DFT results

Formula & Symmetry & System & Method & Remark & Result \\
\hline
Ag$_2$GaS$_4$Sc & I$\bar{4}$ & - & r²SCAN & - & C$_v$(50 K) 67.2 J/(mol K); C$_v$(100 K) 115.2 J/(mol K); C$_v$(200 K) 164.8 J/(mol K); C$_v$(298 K) 181.6 J/(mol K); C$_v$(600 K) 195.2 J/(mol K); C$_v$(1000 K) 197.6 J/(mol K) \\
Fe$_2$Pt$_6$Rh & C2/m & - & r²SCAN & - & energy above the hull (EAH) 64 meV/atom; crystal binding energy relative to isolated atoms 5.63 eV atom⁻¹; Fermi-level density of states 0.73 per eV per atom; unrenormalized Sommerfeld coefficient γ$_0$ 15.57 mJ/(mol K²); theoretical density 17.52 g/cc; formation enthalpy with spin-orbit coupling -0.189 eV atom⁻¹ \\
K2PdVSe4 & Fddd & - & r2SCAN+rVV10 & - & energy above the hull (EAH) 62 meV/atom; crystal binding energy relative to isolated atoms 3.72 eV atom⁻¹; Fermi-level density of states 0.54 per eV per atom; unrenormalized Sommerfeld coefficient γ$_0$ 10.16 mJ/(mol K²); theoretical density 4.28 g/cc \\
W2Mo & I4/mmm & - & PBEsol+DMFT & - & Sommerfeld coefficient γ 3.753 mJ/(mol K²) \\
IrNi & P$\bar{6}$m2 & - & r²SCAN & - & energy above the hull (EAH) 72 meV/atom; crystal binding energy relative to isolated atoms 5.84 eV atom⁻¹; Fermi-level density of states 1.16 per eV per atom; unrenormalized Sommerfeld coefficient γ$_0$ 5.46 mJ/(mol K²); theoretical density 16.28 g/cc; formation enthalpy with spin-orbit coupling 0.039 eV atom⁻¹ \\
Ba$_2$Ge$_3$SnZn$_4$ & P$\bar{4}$m2 & - & r²SCAN & - & energy above the hull (EAH) 10 meV/atom; crystal binding energy relative to isolated atoms 2.93 eV atom⁻¹; Fermi-level density of states 0.18 per eV per atom; unrenormalized Sommerfeld coefficient γ$_0$ 4.3 mJ/(mol K²); theoretical density 6.44 g/cc; formation enthalpy with spin-orbit coupling -0.442 eV atom⁻¹ \\
AmAs$_2$Li$_4$ & R$\bar{3}$m & - & r²SCAN & - & energy above the hull (EAH) 8 meV/atom; crystal binding energy relative to isolated atoms 2.98 eV atom⁻¹; Fermi-level density of states 0.17 per eV per atom; unrenormalized Sommerfeld coefficient γ$_0$ 2.80 mJ/(mol K²); theoretical density 5.46 g/cc; formation enthalpy with spin-orbit coupling -0.923 eV atom⁻¹ \\
MnSi$_2$Ti & Immm & - & r²SCAN & - & energy above the hull (EAH) 0.0 meV/atom; crystal binding energy relative to isolated atoms 4.89 eV atom⁻¹; Fermi-level density of states 0.42 per eV per atom; unrenormalized Sommerfeld coefficient γ$_0$ 3.92 mJ/(mol K²); theoretical density 5.05 g/cc \\
La2Ru5Ga9 & I4/mmm & - & r²SCAN & - & energy above the hull (EAH) 3 meV/atom; crystal binding energy relative to isolated atoms 4.58 eV atom⁻¹; Fermi-level density of states 0.25 per eV per atom; unrenormalized Sommerfeld coefficient γ$_0$ 9.6 mJ/(mol K²); theoretical density 8.82 g/cc \\
fct CoPt & - & -0.5% uniaxial deformation along [001] & PBEsol+DMFT & - & Sommerfeld coefficient γ 36.26 mJ/(mol K²) \\
B$_2$Gd & P6/mmm & - & r2SCAN, quasi-harmonic to first order, at constant pressure, with the electrons' part, if any & - & C$_P$ (r²SCAN, T = 300 K) 57.3 J/(mol K) \\
Ge$_{27}$Sb$_{38}$S$_{35}$ glass (at.%) & - & - & r2SCAN+rVV10 & a learned potential made the glass & phonon entropy at 300 K 4.58 k_B per atom; zero-point energy per atom 30.1 meV/atom \\
BCl$_2$O$_3$RbZn$_2$ & R32 & - & r²SCAN & - & C$_v$(50 K) 62.1 J/(mol K); C$_v$(100 K) 108.9 J/(mol K); C$_v$(200 K) 152.1 J/(mol K); C$_v$(298 K) 173.7 J/(mol K); C$_v$(600 K) 203.4 J/(mol K); C$_v$(1000 K) 216.0 J/(mol K) \\
FN$_2$Sr$_2$ & C2/c & - & r²SCAN & - & energy above the hull (EAH) 76 meV/atom; crystal binding energy relative to isolated atoms 4.49 eV atom⁻¹; Fermi-level density of states 0.11 per eV per atom; unrenormalized Sommerfeld coefficient γ$_0$ 1.25 mJ/(mol K²); theoretical density 4.11 g/cc \\
YZn$_3$ & Pmmn & - & r²SCAN & - & energy above the hull (EAH) 33 meV/atom; crystal binding energy relative to isolated atoms 2.51 eV atom⁻¹; Fermi-level density of states 0.51 per eV per atom; unrenormalized Sommerfeld coefficient γ$_0$ 4.80 mJ/(mol K²); theoretical density 6.42 g/cc \\
In2RhS4 & Imma & - & r²SCAN & - & C$_v$(50 K) 42.7 J/(mol K); C$_v$(100 K) 93.8 J/(mol K); C$_v$(200 K) 144.2 J/(mol K); C$_v$(298 K) 159.6 J/(mol K); C$_v$(600 K) 170.8 J/(mol K); C$_v$(1000 K) 172.9 J/(mol K) \\